Calculated properties

r²SCAN run on orthorhombic Sr-Ag-Zn compound Sr3Ag4Zn4 (Immm) finished: ρ × λ (worst axis) = 18.8 ×10⁻¹⁶ Ω m²
r²SCAN+U run on Ca2Fe2O7 (Fd-3m) finished: C11 = 235 GPa, C12 = 97.0 GPa, C44 = 96.2 GPa